DFT results

Within r2SCAN with HSE06 band edges, interstitial Bi in YBi(PO4)2 (I-4m2) (in the growth that favours it most) (remark: further charges may be stable) is found to have an E_form (E_F at midgap) of 6.75 eV.
A hydrogen interstitial in GeO₁₄Ti₃Y₄ (#166) (in the growth environment that most promotes this defect) was studied in r2SCAN with HSE06 band edges, where its E_form (E_F at midgap) equals 0.48 eV.